Computed values

formula, space group, case, theory, conductivity effective mass of holes from the HSE06 band structure [m0]
SnSi, "F-43m, No. 216", carriers: holes, "a thermal average over PBEsol's bands (fitted to HSE06's, with spin-orbit coupling)", 0.298
CaMg2Sb2, P-3m1, -, "a thermal average over PBEsol's bands (fitted to HSE06's, with spin-orbit coupling)", 0.313